ScCoIr (Imma)
functional: r2SCAN meta-GGA
imaginary part of the interband dielectric function at 0.5 eV: 69
imaginary part of the interband dielectric function at 0.75 eV: 55
imaginary part of the interband dielectric function at 1 eV: 44
imaginary part of the interband dielectric function at 1.25 eV: 35
imaginary part of the interband dielectric function at 1.5 eV: 35
imaginary part of the interband dielectric function at 2 eV: 27

Mo3Cr5 (Cmmm)
functional: r2SCAN meta-GGA
imaginary part of the interband dielectric function at 3 eV: 33
imaginary part of the interband dielectric function at 5 eV: 14

YMgGe (I4/mmm)
functional: r2SCAN meta-GGA
imaginary part of the interband dielectric function at 3 eV: 11
imaginary part of the interband dielectric function at 5 eV: 8.7

Fe3Sn2S2 (R-3m)
functional: r2SCAN meta-GGA
imaginary part of the interband dielectric function at 0.5 eV: 9.2
imaginary part of the interband dielectric function at 0.75 eV: 12
imaginary part of the interband dielectric function at 1 eV: 21
imaginary part of the interband dielectric function at 1.25 eV: 22
imaginary part of the interband dielectric function at 1.5 eV: 19
imaginary part of the interband dielectric function at 2 eV: 19

Ba2SrSnO (Imma)
functional: r2SCAN+rVV10
imaginary part of the interband dielectric function at 0.5 eV: 11
imaginary part of the interband dielectric function at 0.75 eV: 9.7
imaginary part of the interband dielectric function at 1 eV: 9.4
imaginary part of the interband dielectric function at 1.25 eV: 9.8
imaginary part of the interband dielectric function at 1.5 eV: 10
imaginary part of the interband dielectric function at 2 eV: 10

Ni2IrTe6 (C2/m)
functional: r2SCAN+rVV10
imaginary part of the interband dielectric function at 3 eV: 9.8
imaginary part of the interband dielectric function at 5 eV: 6.6

Ca3Rh (Pnma)
functional: r2SCAN meta-GGA
imaginary part of the interband dielectric function at 0.5 eV: 58
imaginary part of the interband dielectric function at 0.75 eV: 43
imaginary part of the interband dielectric function at 1 eV: 32
imaginary part of the interband dielectric function at 1.25 eV: 21
imaginary part of the interband dielectric function at 1.5 eV: 14
imaginary part of the interband dielectric function at 2 eV: 11

Rh3Zn5 (I4/mmm)
functional: r2SCAN meta-GGA
imaginary part of the interband dielectric function at 3 eV: 9.1
imaginary part of the interband dielectric function at 5 eV: 10

RhSe (Cmcm)
functional: r2SCAN+rVV10
imaginary part of the interband dielectric function at 0.5 eV: 27
imaginary part of the interband dielectric function at 0.75 eV: 19
imaginary part of the interband dielectric function at 1 eV: 19
imaginary part of the interband dielectric function at 1.25 eV: 18
imaginary part of the interband dielectric function at 1.5 eV: 13
imaginary part of the interband dielectric function at 2 eV: 10

TiTaTe4 (P-3m1)
functional: r2SCAN+rVV10
imaginary part of the interband dielectric function at 0.5 eV: 30
imaginary part of the interband dielectric function at 0.75 eV: 22
imaginary part of the interband dielectric function at 1 eV: 23
imaginary part of the interband dielectric function at 1.25 eV: 14
imaginary part of the interband dielectric function at 1.5 eV: 10
imaginary part of the interband dielectric function at 2 eV: 6.7

CrMnIrSi (F-43m)
functional: r2SCAN meta-GGA
imaginary part of the interband dielectric function at 3 eV: 21
imaginary part of the interband dielectric function at 5 eV: 11

In3Se (Cmmm)
functional: r2SCAN+rVV10
imaginary part of the interband dielectric function at 0.5 eV: 50
imaginary part of the interband dielectric function at 0.75 eV: 31
imaginary part of the interband dielectric function at 1 eV: 26
imaginary part of the interband dielectric function at 1.25 eV: 26
imaginary part of the interband dielectric function at 1.5 eV: 25
imaginary part of the interband dielectric function at 2 eV: 16

YFeRuP2 (I-4m2)
functional: r2SCAN meta-GGA
imaginary part of the interband dielectric function at 3 eV: 11
imaginary part of the interband dielectric function at 5 eV: 11

Ca2LaAg4 (Immm)
functional: r2SCAN meta-GGA
imaginary part of the interband dielectric function at 0.5 eV: 76
imaginary part of the interband dielectric function at 0.75 eV: 53
imaginary part of the interband dielectric function at 1 eV: 38
imaginary part of the interband dielectric function at 1.25 eV: 22
imaginary part of the interband dielectric function at 1.5 eV: 13
imaginary part of the interband dielectric function at 2 eV: 8.2

Y2PtGa (P2_1/m)
functional: r2SCAN meta-GGA
imaginary part of the interband dielectric function at 0.5 eV: 50
imaginary part of the interband dielectric function at 0.75 eV: 51
imaginary part of the interband dielectric function at 1 eV: 43
imaginary part of the interband dielectric function at 1.25 eV: 28
imaginary part of the interband dielectric function at 1.5 eV: 19
imaginary part of the interband dielectric function at 2 eV: 15

Ca2Ni2In (Immm)
functional: r2SCAN meta-GGA
imaginary part of the interband dielectric function at 0.5 eV: 41
imaginary part of the interband dielectric function at 0.75 eV: 22
imaginary part of the interband dielectric function at 1 eV: 23
imaginary part of the interband dielectric function at 1.25 eV: 18
imaginary part of the interband dielectric function at 1.5 eV: 17
imaginary part of the interband dielectric function at 2 eV: 16